According to r2SCAN, Cu2HgSiTe2Se2 (space group C2) has a mean atomic volume of 25.2 Å³/atom.

At the r2SCAN+U level, CuCrV4O12 (space group C2) shows a stiffness matrix element C11 of 130 GPa, a stiffness matrix element C12 of 57.7 GPa, a stiffness matrix element C13 of 53.0 GPa, a stiffness matrix element C22 of 104 GPa, a stiffness matrix element C23 of 50.2 GPa and a stiffness matrix element C33 of 116 GPa.

At the r2SCAN level, Zr3NbPd12 (space group P4/mmm) shows a total magnetic moment per atom of 0.08 μB per atom.

At the HSE06 level, Ag2HgSiSe2S2 (space group C2) shows a theoretical band gap of 1.27 eV.

According to r2SCAN+rVV10, RbVP2S7 (space group C2) has a me* at 2° from a of 4.6 m_e and a me*[010] of 21 m_e.

At the PBEsol+SOC level, CaZnSn (space group P63mc) shows an electrical resistivity along the a axis at 300 K of 22 μΩ·cm and a ρc(300 K) of 51 μΩ·cm.

At the r2SCAN level, the (110) surface of Ni5Os2 (space group C2/c) (NSP calculation) shows an electron work function of 4.69 eV.

At the r2SCAN level, Y4Co2Sn5 (space group C2/m) shows a mean atomic volume of 23.6 Å³/atom.

According to HSE06, Ca4AlGa3O10 (space group Fmm2) has a theoretical band gap of 4.41 eV.

At the HLE17 level, HgTl2Cl2 (space group I4/mmm) shows a theoretical band gap of 3.53 eV.

According to r2SCAN+rVV10, C6H6Br2 (space group P3221) has a closest C–H contact distance of 1.08 Å and a smallest bromine–bromine separation d_min of 2.36 Å.

At the r2SCAN with HSE06 band edges level, Pm on Ag's site in Ag2SiSe3 (space group P21/c) (site 4e at 0.27 0.54 0.76, in the growth that favours it most) (remark: further charges may be stable) shows a defect formation energy with EF halfway between the VBM and CBM of 1.68 eV.

At the HSE06 level, CdGaPS (space group R3m) shows an optical permittivity ε_opt of 7.06, a refractive index n of 2.66, a double refraction of 0.024, a sub-gap reflectivity R of 0.205 and an αe of 14.4 Å³ per formula unit.

According to PBEsol, Ca3IrAl3Si2 (space group P-62m) (remark: without LO-TO splitting) has a highest-frequency Γ mode without LO–TO splitting of 348 1/cm.

According to MACE-MPA-0 (machine-learned potential), YZr2N3 (space group P-3m1) has a mean atomic volume of 13.0 Å³/atom.

According to r2SCAN+U shifted to the HSE06 gap, LiFeP2O7 (space group C2) has a refractive index at 589 nm in a direction 28° from the a axis of 1.76, a refractive index at 42° from [001] at a wavelength of 589 nm of 1.80 and a nb(589 nm) of 1.81.

According to r2SCAN+rVV10, Li2CeAcTe4 (space group P2/m) has a formation energy relative to the convex hull of 43 meV per atom, a crystal binding energy relative to isolated atoms of 4.22 eV/atom, a crystal density of 5.74 g/cm^3 and a ΔHf (incl. SOC) of -1.536 eV/atom.

At the r2SCAN level, La3CrS6 (space group Pnnm) shows an electron effective mass along [001] of 0.41 m_e, a me*[010] of 0.69 m_e and a me* along a of 0.76 m_e.

At the PBEsol level, LiZrPdGa (space group F-43m) shows a C44 of 96.78 GPa, a Poisson's ratio νH in the Hill approximation of 0.282, a longitudinal sound velocity vl (polycrystalline) of 5.342 km/s, a transverse acoustic velocity vT in polycrystalline form of 2.945 km/s and a Debye temperature from elastic constants of 393.4 K.

At the HSE06 level, Mg3Zn4O7 (space group Imm2) shows a theoretical widest gap in the density of states around EF of 3.354 eV and a theoretical occupied-unoccupied gap of 3.354 eV.

According to r2SCAN+SOC, p-type conduction in Rb6AlSb3 (space group P21/m) (remark: The undoped crystal's own electrons and holes change the coefficient by 10 μV/K or more up to 10¹⁸ per cm³ at 600 K and up to 10¹⁹ at 900 K, and the second set's often at heavier doping and lower temperature too. Those values, of which some even have their sign reversed, hang on the gap, and on giving electrons and holes the same relaxation time. r2SCAN usually makes a gap too narrow. HSE06 gives these bands a gap of 0.89 eV) has a thermopower S with 1e+18 carriers/cm³ at 300 K of 550 μV K⁻¹, a thermopower S with 1e+19 carriers/cm³ at 300 K of 354 μV K⁻¹ and a thermopower S with 1e+20 carriers/cm³ at 300 K of 167 μV K⁻¹.

At the r2SCAN level, WRu3 (space group Pm-3m) shows a ⟨V_Bader⟩(W) of 13.2 Å3 and a ⟨V_Bader⟩(Ru) of 14.4 Å3.

At the HSE06 level, a-S72As28 (remark: a learned potential made the glass) shows a theoretical Eg (without band tails) of 2.829 eV.

At the r2SCAN+rVV10 level, HgBeTe2 (space group Cm) (remark: without LO-TO splitting) shows a highest-frequency Γ mode without LO–TO splitting of 455 1/cm.

According to r2SCAN+rVV10 with HSE06 band edges, a zirconium substitutional on praseodymium in CsPrS2 (space group R-3m) (in the growth regime where the defect forms most readily) (remark: further charges may be stable) has a defect formation energy with EF halfway between the VBM and CBM of -0.42 eV.

According to r2SCAN+rVV10, C10H8Br2CdI2N2 (space group P21/c) has a density-of-states mass of conduction electrons of 10 m_e, a NC (300 K) of 8.2e+20 per cm³, an energy separation to the next conduction band of 0.00 eV, an effective mass of holes of 0.89 m_e, a hole density-of-states effective mass of 4.2 m_e and an effective density of states in the valence band at 300 K of 2.2e+20 per cm³.

According to r2SCAN, the (10-1) surface of Ta3S5 (space group P1) (Ta termination above 5 S) has an electron work function of 4.47 eV.

According to r2SCAN, NbCuSi (space group Pnma) has a crystal density of 7.33 g/cm^3, an energy above the convex hull of competing phases of 23 meV per atom, a crystal binding energy relative to isolated atoms of 5.50 eV/atom and a N(EF) of 0.11 per eV per atom.

According to r2SCAN+rVV10 with HSE06 band edges, KF(100) [Fm-3m]/Si(100) [Fd-3m], lattice match 3 has a valence band offset of KF with respect to Si of -4.90 eV and a conduction band offset of KF with respect to Si of 2.38 eV.

According to r2SCAN, Li5AlO4 (space group Pmmn) (T/K = 600) has a lattice contribution to the thermal conductivity of 4.5 W/m·K, a lattice thermal conductivity without isotope scattering of 4.5 W/m·K, a polycrystalline lattice thermal conductivity (100 nm grain size) of 3.9 W/m·K, a thermal diffusivity due to phonons of 1.1 mm²/s, a volumetric specific heat at constant volume of 4.05 MJ/(m³ K) and a heat-capacity-weighted phonon–phonon linewidth in per cent of frequency of 5.7.

At the PBEsol level, Zr2VN3 (space group Immm) shows a mean atomic volume of 10.9 Å³/atom.

According to r2SCAN, TiRuRh6 (space group P4/mmm) has an ωp of 5.58 eV, a Fermi velocity vF (rms) of 4.55 ×10⁵ m/s, a ρ0λ product of 7.87 ×10⁻¹⁶ Ω m², a smallest principal plasma frequency of 5.57 eV, a plasma frequency along the direction where it is highest of 5.58 eV and an electrical resistivity times electron mean free path (ρ·λ) for transport along the best axis of 7.70 ×10⁻¹⁶ Ω m².